Computed values

Q: What does r²SCAN+rVV10 with HSE06 band edges give for cubic Ag(100)/cubic BaO(100), lattice match 2 (remark: this method failed a lab check: a barrier's change between two metals on one substrate)?
A: The Schottky barrier height for electrons is 1.22 eV and the Schottky barrier height for holes is 2.01 eV.

Task: estimate the r²SCAN with HSE06 band edges result for a K contact to 4H-SiC(000-1) (remark: this method failed its lab check).
Answer: Schottky barrier height for electrons 3.09 eV and Schottky barrier height for holes 0.05 eV